Formula & Symmetry & Functional & Result \\
\hline
tetragonal PtCo$_{6}$Mn & P4/mmm, No. 123 & PET-OMat-S (machine-learned potential) & unit cell volume 93.50 Å³; number of atoms in the cell 8 \\
monoclinic C$_{4}$H$_{10}$N$_{2}$S$_{4}$ & P2$_{1}$/c, No. 14 & r2SCAN+D3(BJ) & unit cell volume (Z = 2) 488.6 Å³ \\
orthorhombic MoI$_{2}$ & Cmce, No. 64 & OFR2 & unit cell volume (Z = 24) 2578 Å³; volume per atom 35.81 Å³ \\
monoclinic Pd$_{2}$Co$_{5}$ & C2/m, No. 12 & PET-OMat-S (machine-learned potential) & unit cell volume (14 atoms) 171.7 Å³ \\
orthorhombic CrSc$_{2}$SbO$_{8}$ & Cmmm, No. 65 & r2SCAN+U & unit cell volume (Z = 2) 270.0 Å³ \\
monoclinic CsCl$_{2}$ & C2/m, No. 12 & BEEF-vdW & unit cell volume 503.7 Å³; number of atoms in the cell 12 \\
monoclinic GaCd$_{2}$LiSe$_{3}$S & Cm, No. 8 & MACE-MPA-0 (machine-learned potential) & unit cell volume (Z = 2) 418.5 Å³ \\
orthorhombic Mg$_{4}$SSe$_{3}$ & Amm2, No. 38 & LDA+SOC & unit cell volume 390.7 Å³; number of formula units Z 2 \\
full-Heusler SnPd$_{2}$Sc & - & vdW-DF2 & unit cell volume (16 atoms) 314.5 Å³; volume per atom 19.66 Å³ \\
Sr2GaSbO6 & Fm-3m & GGA-PBEsol & unit cell volume 489.9 Å³; number of atoms in the cell 40 \\
yellow-phase PbCsI$_{3}$ & - & GGA-PBEsol & unit cell volume (20 atoms) 873.0 Å³ \\
tetragonal HfCa$_{2}$O$_{4}$ & P4$_{2}$/ncm, No. 138 & r²SCAN & unit cell volume (28 atoms) 389.2 Å³; volume per atom 13.90 Å³ \\